Q: What does r²SCAN give for YNi6Ge4 in P-6m2?
A: The phonon cutoff energy is 38 meV.

Q: What does r²SCAN give for Sn2Se3 in P-3m1?
A: The phonon cutoff energy is 26 meV.

Task: estimate the r²SCAN result for ErAl2Ge2 in P-3m1.
Answer: phonon cutoff energy 40 meV

Q: What does r²SCAN give for La2Rh2Au in Cmmm?
A: The phonon cutoff energy is 20 meV.

Q: What does r²SCAN give for Ca2NiSi3 in Fmmm?
A: The phonon cutoff energy is 53 meV.

Q: What does r²SCAN give for NbPd6Zn in P4/mmm?
A: The phonon cutoff energy is 30 meV.

Q: What does r²SCAN give for Cu3Au-type VIr3?
A: The phonon cutoff energy is 35 meV.

Task: estimate the r²SCAN result for NiAs-type IrSn.
Answer: phonon cutoff energy 25 meV

Task: estimate the r²SCAN result for B33 HfNi.
Answer: phonon cutoff energy 30 meV

Task: estimate the r²SCAN result for Sc2MgGe2 in P4/mbm.
Answer: phonon cutoff energy 38 meV

Task: estimate the r²SCAN result for Ti3Zn3O in Fd-3m.
Answer: phonon cutoff energy 62 meV

Q: What does r²SCAN give for Sc5As4Se in Immm?
A: The phonon cutoff energy is 35 meV.

Q: What does r²SCAN give for CaLaPt2 in Amm2?
A: The phonon cutoff energy is 26 meV.

Q: What does PBEsol on HSE06 bands with spin–orbit coupling give for holes in CdZnTe2 in P-4m2?
A: The phonon cutoff energy is 24 meV.

Q: What does r²SCAN give for La3SnO in Pm-3m?
A: The phonon cutoff energy is 43 meV.